Simulation summary

Formula & Symmetry & Functional & Result \\
\hline
monoclinic PdAuTe4 & P2/m, monoclinic & r2SCAN+rVV10 & DOS(EF) (with SOC) 0.50 per eV per atom \\
Y4TeS3 & P63/mmc & r2SCAN & DOS(EF) (with SOC) 0.33 per eV per atom \\
orthorhombic Sr2Pt2Ag & Immm, orthorhombic & r2SCAN & DOS(EF) (with SOC) 0.32 per eV per atom \\
orthorhombic Ba3Zn2Sn3 & Cmcm, orthorhombic & r2SCAN & DOS(EF) (with SOC) 0.03 per eV per atom \\
tetragonal Sc2HfCo5B2 & P4/mbm, tetragonal & r2SCAN & DOS(EF) (with SOC) 0.21 per eV per atom; atomization energy per atom with SOC 5.41 eV/atom \\
orthorhombic CaPdBi3 & Amm2, orthorhombic & r2SCAN+rVV10 & DOS(EF) (with SOC) 0.44 per eV per atom \\
BaSrPt2 & Amm2 & r2SCAN & DOS(EF) (with SOC) 0.10 per eV per atom \\
tetragonal Y8Ge5Te & I-4, tetragonal & r2SCAN & DOS(EF) (with SOC) 0.55 per eV per atom \\
hexagonal La3Ni2IrZn3 & P-62m, hexagonal & r2SCAN & DOS(EF) (with SOC) 0.57 per eV per atom; atomization energy per atom with SOC 3.92 eV/atom \\
Nb2Co5Ir & Amm2 & r2SCAN & DOS(EF) (with SOC) 0.66 per eV per atom; atomization energy per atom with SOC 5.42 eV/atom \\
Ca2Au5Ge3 & Ibam & r2SCAN & DOS(EF) (with SOC) 0.35 per eV per atom \\
rhombohedral Ca2Rh3Pt & R-3m, rhombohedral & r2SCAN & DOS(EF) (with SOC) 0.72 per eV per atom; atomization energy per atom with SOC 4.80 eV/atom \\
tetragonal SrIrPtGa2 & P4/nmm, tetragonal & r2SCAN & DOS(EF) (with SOC) 0.39 per eV per atom \\
tetragonal CaZn4Sn3 & P4/mmm, tetragonal & r2SCAN & DOS(EF) (with SOC) 0.28 per eV per atom \\
tetragonal TaV2Ru3 & P4/mmm, tetragonal & r2SCAN & DOS(EF) (with SOC) 0.75 per eV per atom; atomization energy per atom with SOC 6.18 eV/atom \\
Hf2Cu2Sn & P4/mbm & r2SCAN & DOS(EF) (with SOC) 0.30 per eV per atom \\